First-principles data

BCo₆Si₂ [Imm2]
functional: r2SCAN meta-GGA
volume of the unit cell (Z = 4): 361.1 Å³

Al₂NV₃ [P4₁32]
functional: r2SCAN meta-GGA
cell volume V (Z = 4): 285.8 Å³
volume per atom: 11.91 Å³

NNbO₃Zr [P2₁]
functional: DFT (PBEsol)
unit cell volume (Z = 2): 133.9 Å³

NaNO3 [R32]
functional: DFT (PBEsol)
unit cell volume (hexagonal axes): 193.6 Å³
number of formula units Z: 3

VIrRhZn [Imm2]
functional: vdW-DF2
unit cell volume (8 atoms): 119.2 Å³
volume per atom: 14.90 Å³

B2 rhodium aluminide
functional: DFT (PBEsol)
cell volume V (2 atoms): 26.26 Å³

anatase IrO2 [I41/amd]
functional: DFT (PBEsol)
unit cell volume (Z = 4): 144.0 Å³
volume per atom: 12.00 Å³

luberoite (Pt₅Se₄)
functional: vdW-DF2
unit-cell volume: 387.4 Å³
number of atoms in the cell: 18
volume per atom: 21.52 Å³

rubidium germanium trichloride [P2₁/m]
functional: r2SCAN+rVV10
conventional cell volume (Z = 2): 295.6 Å³

Ba₆Bi₃KSrTe₃ [R3]
functional: r2SCAN+rVV10
unit cell volume (hexagonal axes, 42 atoms): 1714 Å³

Al₂GaMn₂ [P4/m]
functional: DFT (PBE)
unit-cell volume: 137.4 Å³
number of formula units Z: 2

As₂Fe₃Mn [P4mm]
functional: r2SCAN meta-GGA
unit cell volume (Z = 1): 85.50 Å³

Co₃Pt₂Rh [P3̄m1]
functional: DFT (PBEsol)
volume of the conventional unit cell (Z = 1): 77.03 Å³

AgAsSe [Pnma]
functional: SOGGA
unit cell volume (12 atoms): 293.8 Å³
volume per atom: 24.48 Å³

In₂ZnZr₃ [P4/mmm]
functional: DFT (PBEsol)
volume of the unit cell (6 atoms): 120.5 Å³

CdHgSe₂ [R3m]
functional: r2SCAN+rVV10
unit cell volume (hexagonal axes): 346.8 Å³
number of formula units Z: 3

AlFe₆Ga₂ [P3̄m1]
functional: r2SCAN meta-GGA
conventional cell volume (9 atoms): 111.7 Å³

γ-CuTi-type AgZr
functional: revTPSS
cell volume V (Z = 2): 78.16 Å³
volume per atom: 19.54 Å³

Hf₃N₄Ti [Cmmm]
functional: MACE-MPA-0 (machine-learned potential)
cell volume: 179.6 Å³
number of formula units Z: 2

Hf2SiGe [Pmmm]
functional: DFT (PBE)
volume of the unit cell: 73.79 Å³
number of formula units Z: 1
volume per atom: 18.45 Å³

AsBaPRh₂ [I4mm]
functional: PET-OMAD-S (machine-learned potential)
conventional cell volume: 199.5 Å³
number of atoms in the cell: 10

Li₃Mo₆S₈ [R3]
functional: r2SCAN meta-GGA
unit cell volume (hexagonal axes): 880.8 Å³
number of atoms in the cell: 51
volume per atom: 17.27 Å³

Ge₂PtSm [Immm]
functional: r2SCAN meta-GGA
unit cell volume (Z = 8): 633.0 Å³
volume per atom: 19.78 Å³

WSTe [R3m]
functional: PBEsol+D3(BJ)+SOC
unit-cell volume (hexagonal axes): 351.0 Å³
number of atoms in the cell: 18